DFT results

- InSb3S6 (P21/m): rVV10 unit-cell volume 520.1 Å³, number of formula units Z 2
- TaGe (Pnma): GGA-PBEsol unit-cell volume 130.7 Å³, number of atoms in the cell 8, volume per atom 16.34 Å³
- Ta$_5$V$_4$ (I4/mmm): GGA-PBEsol unit-cell volume (18 atoms) 281.5 Å³, volume per atom 15.64 Å³
- Ga$_2$Zn$_2$O$_5$ (R3m): r²SCAN unit-cell volume (hexagonal axes) 295.1 Å³, number of formula units Z 3
- K2CdSiS3Te (Cm): r²SCAN+SOC unit-cell volume (16 atoms) 459.7 Å³
- Sr$_2$GeSe$_4$ (P2$_1$/m): AM05 unit-cell volume (Z = 2) 401.2 Å³
- WMoS4 (Cm): PET-OMat-S+D3(BJ) (machine-learned potential) unit-cell volume 210.9 Å³, number of formula units Z 2
- InZnNd (P6$_3$/mmc): r²SCAN unit-cell volume (6 atoms) 146.8 Å³, volume per atom 24.46 Å³
- SnGe3S2Se2 (Pm): optB88-vdW unit-cell volume (8 atoms) 198.5 Å³, volume per atom 24.81 Å³
- Ru$_2$Re (P6$_3$/mmc): r²SCAN unit-cell volume 83.40 Å³, number of atoms in the cell 6, volume per atom 13.90 Å³
- Sc6Pt5Ag (Immm): r²SCAN unit-cell volume (24 atoms) 432.0 Å³, volume per atom 18.00 Å³
- PbZnSSe (R3m): PET-MAD-S 1.6 (machine-learned potential) unit-cell volume (hexagonal axes) 339.6 Å³, number of formula units Z 3